First-principles data

Task: estimate the r2SCAN with HSE06 band edges result for a lithium-for-calcium substitution in CaAl<sub>2</sub>O<sub>4</sub> in P2<sub>1</sub>/m (defect formation energy minimized over growth conditions) (remark: further charges may be stable).
Answer: E<sub>form</sub> at the VBM (q = +1) 3.09 eV, E<sub>form</sub> at the VBM (q = 0) 2.11 eV and E<sub>form</sub> at the VBM (q = -1) 3.44 eV

Task: estimate the r2SCAN with HSE06 band edges result for antisite nitrogen on the oxygen sublattice in Ba<sub>2</sub>CaC<sub>6</sub>O<sub>6</sub>N<sub>6</sub> in R-3 (in equilibrium with the host's decomposition products).
Answer: E<sub>form</sub> at the VBM (q = 0) 1.64 eV and E<sub>form</sub> at the VBM (q = -1) 4.54 eV